First-principles data

* ReSTe (F-43m): r2SCAN unit-cell volume (48 atoms) 1041 Å³, volume per atom 21.70 Å³
* RaAc₂PtO₅ (P4/mbm): r2SCAN unit-cell volume (18 atoms) 309.4 Å³